At the HSEsol level, CrF<sub>3</sub> in R-3c shows a unit-cell volume (hexagonal axes, Z = 6) of 284.6 Å³.
According to DFT (r2SCAN), Pt<sub>5</sub>Co in C2/m has a unit-cell volume (12 atoms) of 177.6 Å³.
According to MACE-MPA-0 (machine-learned potential), Cr2CoAl in F-43m has a unit cell volume (Z = 4) of 190.4 Å³ and a volume per atom of 11.90 Å³.
According to PET-OMat-S (machine-learned potential), Ni3Se2 in Cmcm has a cell volume V (Z = 4) of 280.3 Å³.
At the DFT (LDA) level, ZnCd5S6 in P31m shows a conventional cell volume of 280.3 Å³ and a number of formula units Z of 1.
At the r²SCAN+rVV10 level, BiTiLi in P4/nmm shows a conventional cell volume of 130.5 Å³, a number of atoms in the cell of 6 and a volume per atom of 21.75 Å³.
According to DFT (r2SCAN), SrPtH3 in I4/mcm has a unit cell volume (20 atoms) of 235.2 Å³.
At the AM05 level, In3AlAs2P2 in Pmm2 shows a unit-cell volume of 203.7 Å³ and a number of atoms in the cell of 8.
According to DFT (r2SCAN), Zr<sub>2</sub>PbBaO<sub>6</sub> in P4/mmm (remark: doubtful) has a unit-cell volume of 146.3 Å³, a number of formula units Z of 1 and a volume per atom of 14.63 Å³.
According to rev-vdW-DF2, ZnCdTe<sub>2</sub> in P3m1 has a volume of the unit cell (4 atoms) of 131.6 Å³.
At the DFT (r2SCAN) level, GaCdTb in P-62m shows a unit cell volume of 198.3 Å³ and a number of formula units Z of 3.
According to r²SCAN+U+rVV10, MoF<sub>4</sub> in I4/mmm has a unit cell volume of 250.4 Å³ and a number of formula units Z of 4.
According to CHGNet 0.3.0+D3(BJ) (machine-learned potential), Ga<sub>4</sub>CdAs<sub>4</sub>Se in R3m has a unit cell volume (hexagonal axes, Z = 3) of 705.9 Å³.
According to r²SCAN+U, FeCoCs<sub>3</sub>O<sub>5</sub> in P2<sub>1</sub>/m has a volume of the unit cell (Z = 2) of 441.4 Å³ and a volume per atom of 22.07 Å³.
At the MACE-MPA-0 (machine-learned potential) level, HfZrSnO6 in P3m1 shows a unit-cell volume of 100.4 Å³ and a number of atoms in the cell of 9.
At the DFT (r2SCAN) level, ZrRu2Zn in P4/mmm shows a cell volume V (4 atoms) of 60.92 Å³.
At the HSE03 level, La<sub>2</sub>SbS in C2/m shows a unit cell volume (Z = 2) of 243.3 Å³.
According to r²SCAN+rVV10, Ga<sub>2</sub>Sc<sub>6</sub>N in Fm-3m has a unit cell volume of 669.6 Å³ and a number of atoms in the cell of 36.
At the OFR2 level, ZrCaN<sub>2</sub> in I-42d shows a conventional cell volume of 261.1 Å³ and a number of formula units Z of 4.
At the DFT (LDA) level, B1 CrC shows a volume of the conventional unit cell (Z = 4) of 63.93 Å³.
At the r²SCAN+rVV10 level, MgPb<sub>3</sub>Se<sub>2</sub>S<sub>2</sub> in I4/mmm shows a unit cell volume of 411.7 Å³ and a number of atoms in the cell of 16.
At the DFT (PBEsol) level, YRh4P3 in P4/mmm shows a volume of the conventional unit cell (8 atoms) of 116.9 Å³.
At the DFT (r2SCAN) level, LiScSi in F-43m shows a conventional cell volume of 246.6 Å³, a number of atoms in the cell of 12 and a volume per atom of 20.55 Å³.
According to SevenNet-l3i5 (machine-learned potential), O3-TiNaO<sub>2</sub> in R-3m has a volume of the unit cell (hexagonal axes, 12 atoms) of 130.9 Å³.